Simulation summary

Formula, Symmetry, System, Method, Result
Hf2FeCo2, Immm, -, r2SCAN meta-GGA, Drude plasma energy ħΩ_p 2.83 eV; rms electron group velocity at E_F 2.45 ×10⁵ m/s; ρ·λ 16.3 ×10⁻¹⁶ Ω m²; lowest plasma frequency ω_p 2.39 eV; ħω_p (max) 3.47 eV; ρ × λ (best axis) 11.1 ×10⁻¹⁶ Ω m²
Mg2Pd3Sn2, "R3m, rhombohedral", -, HSE06 hybrid DFT, density of states within about 0.2 eV of the Fermi energy 0.328 states/eV per atom
double half-Heusler Ti2FeNiSb2, -, -, r2SCAN meta-GGA, number of 5s electrons per antimony atom in filled states 1.5; occupied Sb 5s band centre relative to the VBM -10.09 eV; number of 5p electrons per antimony atom in filled states 3.8; occupied Sb 5p band centre relative to the VBM -3.58 eV
YSc(AsO4)2, "I-4m2, tetragonal", electrons as charge carriers, HSE06+SOC, Seebeck coefficient α for a doping density of 1e+18/cm³ at 900 K -605 uV/K; Seebeck coefficient α for a doping density of 1e+19/cm³ at 900 K -409 uV/K; Seebeck coefficient α for a doping density of 1e+20/cm³ at 900 K -232 uV/K; Seebeck coefficient α for a doping density of 1e+21/cm³ at 900 K -113 uV/K
Ti6MnFe, I4/mmm, -, r2SCAN meta-GGA, incompressibility 131 GPa
BaSr4Al9, R-3m, -, r2SCAN meta-GGA, volume-normalized absorption cross section of a small nanosphere in water (400–700 nm) 15 μm²/μm³; volume-normalized absorption cross section of a small nanosphere in water (700–1350 nm) 5.9 μm²/μm³
LaScTa2O8, C2, -3% biaxial strain in the (100) plane, evGW0@PBEsol, computed VBM–CBM gap 5.94 eV
MoTeO6, "R-3, rhombohedral", "native O interstitial, host decomposition products as atomic reservoirs", r2SCAN with HSE06 band edges, charge-state +4 formation energy (E_F at the VB maximum) -2.37 eV; charge-state +3 formation energy (E_F at the VB maximum) -1.73 eV; charge-state +2 formation energy (E_F at the VB maximum) -0.91 eV; charge-state +1 formation energy (E_F at the VB maximum) 0.55 eV; charge-state 0 formation energy (E_F at the VB maximum) 2.67 eV; charge-state -1 formation energy (E_F at the VB maximum) 6.25 eV
Sc3In3TiSe8, R-3m, -, r2SCAN+D3(BJ)-ATM, computed HOMO-LUMO energy gap ΔE_HL 0.000 eV
LaMnN2, "Pmmn, orthorhombic", 300 K, r2SCAN meta-GGA, frequency at 50% cumulative lattice thermal conductivity for 100 nm grains 114 1/cm; frequency at 90% cumulative lattice thermal conductivity for 100 nm grains 351 1/cm
Sr4Ru3O10, "Cmce, orthorhombic", -, r2SCAN meta-GGA, G-modulus 67 GPa
Mn3Pd5, "Cmmm, orthorhombic", 300 K, r2SCAN meta-GGA, 3rd-order/2nd-order force ratio in percent for thermal displacements with classical statistics 18; percent 4-phonon contribution to τ⁻¹ of heat-carrying phonons 8; coherences' conductivity κ_C as a percentage of total lattice thermal conductivity 5